Calculated properties

Formula & Symmetry & System & Theory & Remark & Result \\
\hline
VAg3Se3S & R3m & - & r2SCAN with spin–orbit coupling & The undoped crystal's own electrons and holes change the coefficient by 10 μV/K or more up to 10¹⁸ per cm³ at 600 K and up to 10¹⁹ at 900 K, and the second set's often at heavier doping and lower temperature too. Those values hang on the gap, and on giving electrons and holes the same relaxation time. r2SCAN usually makes a gap too narrow. HSE06 gives these bands a gap of 1.53 eV & undoped Seebeck coefficient (a, 600 K) 536 μV/K; undoped Seebeck coefficient (a, 900 K) 397 μV/K; undoped Seebeck coefficient (c, 600 K) 541 μV/K; undoped Seebeck coefficient (c, 900 K) 404 μV/K \\
La2YZnO (lanthanum yttrium zinc oxide) & P4/mmm & - & DFT (r2SCAN) & - & reflectance (450 nm) 59 %; reflectance (550 nm) 64 %; reflectance (633 nm) 62 %; reflectance (650 nm) 61 % \\
C11H14AuCl4NOS & P-1 & - & hybrid DFT (HSE06) & - & computed band gap 2.84 eV \\
AgSn2Sb (silver tin antimonide) & R-3m & (11-20) face, 8.4 Å slab & DFT (LDA) & doubtful & density of states within about 0.2 eV of the Fermi level 0.474 states/eV per atom \\
Fe2VSi (iron vanadium silicide) & Fm-3m & (110) face, Fe2VSi termination above Fe2VSi & DFT (r2SCAN) & - & tensile surface stress averaged over directions 1.9 N/m \\
SrMgZn2 intermetallic & Pnma & - & DFT (r2SCAN) & - & field gradient Vzz (Sr) -0.78 ×10²¹ V/m²; field gradient's asymmetry (Sr) 0.87; quadrupole coupling size (Sr) 5.72 MHz; highest NQR line (Sr) 0.892 MHz; field gradient Vzz (Mg) 0.96 ×10²¹ V/m²; field gradient's asymmetry (Mg) 0.64 \\
NbCs2O3F & I4mm & - & vdW-DF3-opt1 & - & hole mass (harmonic mean over directions) 1.690 m_e \\
Y5PtSe4 (yttrium platinum selenide) & I4/mmm & (100) face, 6.0 Å slab & r2SCAN+D3(BJ) & - & computed band gap 0.00 eV \\
AlB2-type MgB2 & P6/mmm & absolute temperature 300 K & DFT (r2SCAN) & - & cubic forces at classical thermal displacements percent of harmonic 14; four phonon percent of heat carrying phonons scattering 4; tunnelling percent of conductivity 0.00 \\
CsTl2Bi2Cl9 (cesium thallium bismuth chloride) & P-3m1 & - & r2SCAN+rVV10 & - & electrons per atom (filled shells, Cs 5p) 6.0; band centre from the valence band top (filled shells, Cs 5p) -7.05 eV; electrons per atom (filled shells, Tl 6s) 2.0; band centre from the valence band top (filled shells, Tl 6s) -3.82 eV; electrons per atom (filled shells, Tl 6p) 0.6; electrons per atom (filled shells, Bi 6s) 2.0 \\
Hf3O3N2 & Cm & nitrogen vacancy, Wyck. 2a, frac. coords. 0.82 0 0.06, most defect-favoring growth limit & r2SCAN with HSE06 band edges & further charges may be stable & formation energy with Fermi level at valence band top (charge +3) -4.37 eV; formation energy with Fermi level at valence band top (charge +2) -2.74 eV; formation energy with Fermi level at valence band top (charge +1) -0.35 eV; formation energy with Fermi level at valence band top (charge 0) 3.46 eV; formation energy with Fermi level at valence band top (charge -1) 7.62 eV \\
Cu2BaGeSe4 & P3_121 & - & r2SCAN+rVV10 & - & mean electron mass 0.15 m_e \\
Hf3SiO8 & I-42m & hydrogen at an interstitial site & DD-RSH-CAM & - & transition level above valence band (+1/-1) 5.06 eV; transition level below conduction band (+1/-1) 2.45 eV \\
CuZn2AlSe4 & I-42m & holes & r2SCAN with spin–orbit coupling & - & highest power factor over relaxation time (300 K) 14 ×10¹⁰ W/(m K² s); highest power factor over relaxation time (600 K) 38 ×10¹⁰ W/(m K² s); highest power factor over relaxation time (900 K) 51 ×10¹⁰ W/(m K² s) \\
α-GeS & - & +5.4% shear deformation between [100] and [010] & rev-vdW-DF2 & - & mean electron mass 0.26 m_e \\
BaPt & P63/mmc & - & PBEsol with spin–orbit coupling & - & resistivity rise at 300 K 0.34 % per K; resistivity at 77 K 8.8 μΩ cm; resistivity of 8nm wire along best of three axes at 300 K 83 μΩ cm; current weighted mean free path at 300 K 16 nm; Drude lifetime at 300 K 31 fs; electronic thermal conductivity by Wiedemann Franz at 300 K 19 W/(m K) \\
HfAuSi (hafnium gold silicide) & C2/m & - & DFT (r2SCAN) & - & states at the Fermi level per eV per atom of its element (Hf 5d) 0.67; states at the Fermi level per eV per atom of its element (Au 5d) 0.094; states at the Fermi level per eV per atom of its element (Si 3p) 0.11 \\
LaMg6Ag intermetallic & R-3m & - & DFT (r2SCAN) & metallic, and in good metals electrons carry most of the heat & bulk over shear modulus 2.03; longitudinal sound speed 4.47 km/s; transverse sound speed 2.44 km/s; mean sound speed 2.72 km/s; Debye temperature 280 K; minimum lattice thermal conductivity 0.62 W/(m K) \\
Nb2AuC (niobium gold carbide) & R-3m & +1.5% biaxial strain parallel to (10-10) & r2SCAN-L & - & density of states within about 0.2 eV of the Fermi level 0.527 states/eV per atom; mean Fermi velocity 4.472 10⁵ m/s; energy relative to the unstrained cell 6.496 meV/atom; mean in-plane stress, positive in tension 4.852 GPa \\
tetragonal BaTiO3 & P4mm & As on O's site, site 1b at 0.5 0.5 0.04 & hybrid DFT (HSE06) & further charges may be stable; By its imaginary polar vibration the perfect crystal would distort at 0 K, and these numbers are for the undistorted form & transition level above valence band (+3/+1) 2.41 eV; transition level below conduction band (+3/+1) 0.94 eV; transition level above valence band (+1/-1) 2.43 eV; transition level below conduction band (+1/-1) 0.92 eV \\
AgIn5S8 (silver indium sulfide) & F-43m & - & DFT (r2SCAN) & - & rms displacement along one axis at 298 K (Ag) 0.138 Å; rms displacement along one axis at 298 K (In) 0.112 Å; rms displacement along one axis at 298 K (S) 0.103 Å \\
PbB2SiO6 & R-3 & - & DFT-PBEsol & - & mean electron mass 1.28 m_e \\
PdI2O6 & Pbca & substitutional sulfur impurity at the oxygen site, 8c lattice site at (0.12, 0.68, 0.61) in reduced coordinates & hybrid DFT (HSE06) & - & transition level above valence band (+1/0) 0.60 eV; transition level below conduction band (+1/0) 2.26 eV \\
Y2Ru3Si3 & P4/nmm & - & DFT (r2SCAN) & - & density 6.71 g/cm³; energy above competing phases 2 meV/atom; cohesive energy 6.08 eV/atom; states at Fermi level 0.46 per eV per atom \\
Sr3HoRhO6 (strontium holmium rhodium oxide) & R-3c & - & DFT (r2SCAN) & - & rms displacement along one axis at 298 K (Sr) 0.074 Å; rms displacement along one axis at 298 K (Ho) 0.062 Å; rms displacement along one axis at 298 K (Rh) 0.055 Å; rms displacement along one axis at 298 K (O) 0.081 Å \\
Mo2SiGe3 & Cm & - & r2SCAN+D3(BJ) & - & density of states within about 0.2 eV of the Fermi level 0.115 states/eV per atom \\
AlCu2BSe4 & I-4 & substitutional magnesium impurity at the copper site, 2c lattice site at (0, 0.5, 0.25) in reduced coordinates & hybrid DFT (HSE06) & - & transition level above valence band (+1/-1) 2.26 eV; transition level below conduction band (+1/-1) 0.38 eV \\
VPO4 & Pnma & - & r2SCAN+U & - & electron mass (along c) 25 m_e; electron mass (along a) 34 m_e \\
C8H10CuN6S2 & P-1 & - & r2SCAN+rVV10 & - & net moment 0.00 μB/atom \\
FeAu intermetallic & P4/mmm & - & DFT (r2SCAN) & - & energy of the cheapest swap of two unlike atoms 0.09 eV \\
Sr4PtZr3O12 & P-1 & - & DFT (r2SCAN) & - & mean Bader basin volume (Sr) 16.2 Å³; mean Bader basin volume (Pt) 12.3 Å³; mean Bader basin volume (Zr) 9.8 Å³; mean Bader basin volume (O) 13.6 Å³ \\
AgLaSrTe2S & Cmcm & - & r2SCAN with spin–orbit coupling & - & undoped carriers of each sign (600 K) 6.5e+14 per cm³; undoped carriers of each sign (900 K) 5.8e+16 per cm³ \\